Calculations on Cr12O17 (C2) with r2SCAN+U yield a volume of 10.0 Å³/atom.

Calculations on ScGa2Te4 (R-3m) with the Boltzmann equation for a metal (on r2SCAN's electron-phonon coupling, with PBEsol's spin-orbit correction) yield a mean free path of electrons at 300 K in r2SCAN, with any correction for spin-orbit coupling of 2.7 nm, a phonon-limited resistivity at 300 K in r2SCAN, with any correction for spin-orbit coupling of 134.86 μΩ cm, a resistivity at 300 K of a square wire 8 nm wide in r2SCAN, with any correction for spin-orbit coupling of 164.6 μΩ cm, a Drude lifetime of the electrons at 300 K in r2SCAN, with any correction for spin-orbit coupling of 5.8 fs, a ratio of the highest to the lowest resistivity by direction in r2SCAN, with any correction for spin-orbit coupling of 1.33 and a phonon-limited resistivity at 300 K along the best direction in r2SCAN, with any correction for spin-orbit coupling of 123.61 μΩ cm.

With HSE06 hybrid DFT, we obtain for Al on Zn's site next to Cu on Zn's site in wurtzite ZnO (P63mc) a binding energy (positive if they attract) (Al_Zn(+1) + Cu_Zn(0) → Al_Zn–Cu_Zn(+1)) of 0.10 eV and a binding energy (positive if they attract) (Al_Zn(+1) + Cu_Zn(0) + e⁻ → Al_Zn–Cu_Zn(0)) of 0.34 eV.

Calculations on Zr2NiAl5 (Pbam) with r2SCAN meta-GGA yield a nearest neighbours (Ni–Al) of 2.70 Å and a nearest neighbours (Zr–Al) of 2.79 Å.